Computed values

## orthorhombic Ag$_2$HgSnS$_4$ in Pmn2$_1$
r2SCAN+rVV10 results
4d-projected electron count per Ag site in the occupied bands: 9.8
centre of gravity of the occupied Ag 4d states with respect to the top of the valence band: -3.13 eV
5d-projected electron count per Hg site in the occupied bands: 10
centre of gravity of the occupied Hg 5d states with respect to the top of the valence band: -6.80 eV
5s-projected electron count per Sn site in the occupied bands: 1.2
centre of gravity of the occupied Sn 5s states with respect to the top of the valence band: -8.97 eV

## Ru3RhSb9Te3 in R3, temperature: 300, grain: 50
Boltzmann equation in PET-MAD, on a structure that the potential relaxed and DFT didn't results
relative coherence contribution to the lattice thermal conductivity at room temperature (BTE, machine-learned potential): 1.18 %
four-phonon scattering rate normalized to the total rate for heat-carrying phonons at room temperature (BTE with MLP force constants): 3.2 %
κ-weighted median phonon MFP (MLIP, BTE, 300 K): 205.3 nm
lattice thermal conductivity along the a axis at room temperature from the Boltzmann transport equation with a machine learning interatomic potential: 10.74 W m⁻¹ K⁻¹
b-axis lattice thermal conductivity at room temperature (machine-learned interatomic potential, phonon BTE): 10.74 W m⁻¹ K⁻¹
c-axis phonon thermal conductivity κ$_{ph}$ at room temperature (Boltzmann transport equation, MLFF): 11.45 W m⁻¹ K⁻¹